Within r²SCAN, ScNi3 in Pm-3m is found to have a cell volume (Z = 1) of 49.56 Å³.
Within r2SCAN+rVV10, NaBeInBr4 in P21/m is found to have a cell volume V (Z = 2) of 389.2 Å³.